Calculations on chalcopyrite TlCuSe2 with PBEsol yield a volume of the conventional unit cell (16 atoms) of 402.7 Å³.
Calculations on In4GaAsPSb3 (Pm) with PET-MAD-S 1.6 (machine-learned potential) yield a volume of the conventional unit cell of 609.4 Å³, a number of formula units Z of 2 and a volume per atom of 30.47 Å³.
With r2SCAN, we obtain for CeSi2P6 (Cmc21) a volume of the conventional unit cell (144 atoms) of 2979 Å³.
Calculations on Ge2Sb2Se5 (Cm) with r2SCAN yield a volume of the conventional unit cell (Z = 2) of 480.2 Å³.
With PBEsol, we obtain for Mo (Im-3m) a volume of the conventional unit cell (2 atoms) of 31.00 Å³.
With r2SCAN, we obtain for IrSbTe (P213) a volume of the conventional unit cell (Z = 4) of 268.0 Å³.
With r2SCAN, we obtain for SrCaLa2Pd4As4 (C2/m) a volume of the conventional unit cell of 540.2 Å³, a number of formula units Z of 2 and a volume per atom of 22.51 Å³.
With PET-MAD-S 1.6 (machine-learned potential), we obtain for Pd6AuCu (P4/mmm) a volume of the conventional unit cell (8 atoms) of 119.2 Å³.
With SevenNet-l3i5 (machine-learned potential), we obtain for iridium palladium nickel silicide (IrPdNi2Si4) (Pm) a volume of the conventional unit cell (Z = 1) of 108.2 Å³ and a volume per atom of 13.52 Å³.
Calculations on lithium pyrophosphate (P21/c) with r2SCAN yield a volume of the conventional unit cell of 564.7 Å³, a number of atoms in the cell of 52 and a volume per atom of 10.86 Å³.
With r2SCAN, we obtain for intermetallic Y2Mn3Ru (R-3m) a volume of the conventional unit cell (hexagonal axes) of 337.0 Å³ and a number of formula units Z of 3.
Calculations on intermetallic Ca2Cu2Zn (Immm) with PBEsol yield a volume of the conventional unit cell of 200.5 Å³ and a number of atoms in the cell of 10.
Calculations on yttrium gallium tin arsenide (Y2GaSn2As) (Amm2) with MACE-MPA-0 (machine-learned potential) yield a volume of the conventional unit cell (12 atoms) of 287.1 Å³.
Calculations on intermetallic W2Mo4AlGa (Pmmm) with r2SCAN yield a volume of the conventional unit cell of 121.3 Å³, a number of formula units Z of 1 and a volume per atom of 15.17 Å³.
Calculations on sodium rhodium sulfide (NaRhS2) (P-3m1) with r²SCAN+rVV10 yield a volume of the conventional unit cell (4 atoms) of 69.96 Å³.
With EAM (force field), we obtain for TaCuAl (Amm2) a volume of the conventional unit cell (Z = 8) of 364.9 Å³ and a volume per atom of 15.20 Å³.